DFT results

tetragonal Ga1 Rb1 Te2 (I4/mcm) / rSCAN / unit cell volume (16 atoms) 554.4 Å³ / volume per atom 34.65 Å³
cubic Mg3 Y1 (Pm-3m) / r²SCAN / conventional cell volume 101.6 Å³ / number of formula units Z 1